At the r2SCAN meta-GGA level, GaZn3Cu in Cmcm shows a principal EFG component Vzz at the Cu site of 1.16 ×10²¹ V/m², an asymmetry parameter of the electric field gradient at Cu of 0.78, a Cu quadrupolar coupling magnitude of 6.15 MHz, a highest pure quadrupole resonance frequency of copper of 3.37 MHz, a principal EFG component Vzz at the Ga site of 6.31 ×10²¹ V/m² and an asymmetry parameter of the electric field gradient at Ga of 0.66. At the r2SCAN meta-GGA level, RhCoHf2 in P4/mmm shows a principal EFG component Vzz at the Hf site of -2.09 ×10²¹ V/m², an asymmetry parameter of the electric field gradient at Hf of 0.00, a Hf quadrupolar coupling magnitude of 170 MHz, a highest pure quadrupole resonance frequency of hafnium of 36.5 MHz, a principal EFG component Vzz at the Co site of 0.57 ×10²¹ V/m² and an asymmetry parameter of the electric field gradient at Co of 0.00. According to r2SCAN meta-GGA, Li2BaMg2Ge2 in R-3m has a principal EFG component Vzz at the Li site of 0.26 ×10²¹ V/m², an asymmetry parameter of the electric field gradient at Li of 0.00, a Li quadrupolar coupling magnitude of 0.252 MHz, a highest pure quadrupole resonance frequency of lithium of 0.126 MHz, a principal EFG component Vzz at the Ba site of -6.30 ×10²¹ V/m² and an asymmetry parameter of the electric field gradient at Ba of 0.00. According to r2SCAN meta-GGA, ordered BaPd2Sn1.5Ge0.5 in P-4m2 has a principal EFG component Vzz at the Ba site of -0.72 ×10²¹ V/m², an asymmetry parameter of the electric field gradient at Ba of 0.74, a Ba quadrupolar coupling magnitude of 4.13 MHz, a highest pure quadrupole resonance frequency of barium of 2.24 MHz, a principal EFG component Vzz at the Ge site of -9.06 ×10²¹ V/m² and an asymmetry parameter of the electric field gradient at Ge of 0.00. At the r2SCAN meta-GGA level, Sn4Zn3BaO12 in Im-3 shows a principal EFG component Vzz at the Ba site of 0.00 ×10²¹ V/m², a principal EFG component Vzz at the Zn site of 16.8 ×10²¹ V/m², an asymmetry parameter of the electric field gradient at Zn of 0.04, a Zn quadrupolar coupling magnitude of 49.5 MHz, a highest pure quadrupole resonance frequency of zinc of 14.9 MHz and a principal EFG component Vzz at the Sn site of 0.44 ×10²¹ V/m². At the r2SCAN meta-GGA level, InZnSr in Pnma shows a principal EFG component Vzz at the Sr site of 1.96 ×10²¹ V/m², an asymmetry parameter of the electric field gradient at Sr of 0.02, a Sr quadrupolar coupling magnitude of 14.4 MHz, a highest pure quadrupole resonance frequency of strontium of 2.41 MHz, a principal EFG component Vzz at the Zn site of 3.16 ×10²¹ V/m² and an asymmetry parameter of the electric field gradient at Zn of 0.18. According to r²SCAN+rVV10, CdBaI4 in I41/amd has a principal EFG component Vzz at the Ba site of 0.117 ×10²¹ V/m², an asymmetry parameter of the electric field gradient at Ba of 0.00, a Ba quadrupolar coupling magnitude of 0.665 MHz, a highest pure quadrupole resonance frequency of barium of 0.333 MHz, a principal EFG component Vzz at the Cd site of -3.97 ×10²¹ V/m² and an asymmetry parameter of the electric field gradient at Cd of 0.00. According to r2SCAN meta-GGA, OsAlCa2O6 in P21/c has a principal EFG component Vzz at the Ca site of -2.12 ×10²¹ V/m², an asymmetry parameter of the electric field gradient at Ca of 0.74, a Ca quadrupolar coupling magnitude of 2.09 MHz, a highest pure quadrupole resonance frequency of calcium of 0.422 MHz and a principal EFG component Vzz at the Al site of -0.24 ×10²¹ V/m². According to r2SCAN meta-GGA, In2Ca3P4 in C2/c has a principal EFG component Vzz at the In site of 1.57 ×10²¹ V/m², an asymmetry parameter of the electric field gradient at In of 0.30, an In quadrupolar coupling magnitude of 29.3 MHz and a highest pure quadrupole resonance frequency of indium of 4.84 MHz. At the r²SCAN+U level, BaCo2V2O8 in I41/acd shows a principal EFG component Vzz at the Ba site of -1.46 ×10²¹ V/m², an asymmetry parameter of the electric field gradient at Ba of 0.00, a Ba quadrupolar coupling magnitude of 8.33 MHz, a highest pure quadrupole resonance frequency of barium of 4.17 MHz, a principal EFG component Vzz at the Co site of 9.97 ×10²¹ V/m² and an asymmetry parameter of the electric field gradient at Co of 0.16. According to r2SCAN meta-GGA, K2PdO6H6 in R-3 has a principal EFG component Vzz at the K site of -0.75 ×10²¹ V/m², an asymmetry parameter of the electric field gradient at K of 0.00, a K quadrupolar coupling magnitude of 1.09 MHz, a highest pure quadrupole resonance frequency of potassium of 0.547 MHz, a principal EFG component Vzz at the O site of -14.0 ×10²¹ V/m² and an asymmetry parameter of the electric field gradient at O of 0.57. At the r²SCAN+U level, V4SrO10 in P-1 shows a principal EFG component Vzz at the Sr site of -4.60 ×10²¹ V/m², an asymmetry parameter of the electric field gradient at Sr of 0.42, a Sr quadrupolar coupling magnitude of 33.9 MHz and a highest pure quadrupole resonance frequency of strontium of 5.57 MHz. According to r2SCAN meta-GGA, GaMgSc2C in P4/mmm has a principal EFG component Vzz at the Sc site of -11.7 ×10²¹ V/m², an asymmetry parameter of the electric field gradient at Sc of 0.06, a Sc quadrupolar coupling magnitude of 62.2 MHz, a highest pure quadrupole resonance frequency of scandium of 13.3 MHz, a principal EFG component Vzz at the Mg site of -3.91 ×10²¹ V/m² and an asymmetry parameter of the electric field gradient at Mg of 0.00. According to r²SCAN+U, Co2SeO3F2 in Pnma has a principal EFG component Vzz at the F site of -6.27 ×10²¹ V/m² and an asymmetry parameter of the electric field gradient at F of 0.44. According to r2SCAN meta-GGA, Ag5Th in F-43m has a principal EFG component Vzz at the Th site of 0.00 ×10²¹ V/m². According to r2SCAN meta-GGA, Au6SrGe2 in P4/mmm has a principal EFG component Vzz at the Sr site of -1.99 ×10²¹ V/m², an asymmetry parameter of the electric field gradient at Sr of 0.00, a Sr quadrupolar coupling magnitude of 14.7 MHz, a highest pure quadrupole resonance frequency of strontium of 2.45 MHz, a principal EFG component Vzz at the Ge site of 5.57 ×10²¹ V/m² and an asymmetry parameter of the electric field gradient at Ge of 0.00. According to r2SCAN meta-GGA, RuSr2O5 in Pnma has a principal EFG component Vzz at the Ru site of 10.1 ×10²¹ V/m², an asymmetry parameter of the electric field gradient at Ru of 0.88, a Ru quadrupolar coupling magnitude of 112 MHz and a highest pure quadrupole resonance frequency of ruthenium of 30.2 MHz. According to r²SCAN+rVV10, CrSiSe3 in R-3 has a principal EFG component Vzz at the Cr site of -0.91 ×10²¹ V/m², an asymmetry parameter of the electric field gradient at Cr of 0.00, a Cr quadrupolar coupling magnitude of 3.31 MHz, a highest pure quadrupole resonance frequency of chromium of 1.66 MHz, a principal EFG component Vzz at the Si site of -3.90 ×10²¹ V/m² and an asymmetry parameter of the electric field gradient at Si of 0.00. According to r²SCAN+rVV10, FrNa2PS4 in I-42m has a principal EFG component Vzz at the Fr site of -7.96 ×10²¹ V/m², an asymmetry parameter of the electric field gradient at Fr of 0.00, a principal EFG component Vzz at the Na site of 1.05 ×10²¹ V/m², an asymmetry parameter of the electric field gradient at Na of 0.00, a Na quadrupolar coupling magnitude of 2.64 MHz and a highest pure quadrupole resonance frequency of sodium of 1.32 MHz. According to r²SCAN+rVV10, CdCa2Sb2 in Pnma has a principal EFG component Vzz at the Cd site of 5.57 ×10²¹ V/m² and an asymmetry parameter of the electric field gradient at Cd of 0.42. At the r²SCAN+rVV10 level, CsAgCeBr6 in P-31c shows a principal EFG component Vzz at the Cs site of -6.10 ×10²¹ V/m², an asymmetry parameter of the electric field gradient at Cs of 0.00, a Cs quadrupolar coupling magnitude of 0.506 MHz, a highest pure quadrupole resonance frequency of cesium of 0.108 MHz, a principal EFG component Vzz at the Ag site of 0.54 ×10²¹ V/m² and an asymmetry parameter of the electric field gradient at Ag of 0.00. According to r2SCAN meta-GGA, FrSbP2O8 in P-3 has a principal EFG component Vzz at the P site of -5.54 ×10²¹ V/m² and an asymmetry parameter of the electric field gradient at P of 0.00. According to r2SCAN meta-GGA, BaSn(AsO4)2 in P-3 has a principal EFG component Vzz at the As site of -6.68 ×10²¹ V/m², an asymmetry parameter of the electric field gradient at As of 0.00, an As quadrupolar coupling magnitude of 50.2 MHz and a highest pure quadrupole resonance frequency of arsenic of 25.1 MHz. At the r²SCAN+rVV10 level, MgSrSb2 in P4/nmm shows a principal EFG component Vzz at the Sr site of 0.31 ×10²¹ V/m², an asymmetry parameter of the electric field gradient at Sr of 0.00, a Sr quadrupolar coupling magnitude of 2.31 MHz, a highest pure quadrupole resonance frequency of strontium of 0.385 MHz and a principal EFG component Vzz at the Mg site of 0.03 ×10²¹ V/m².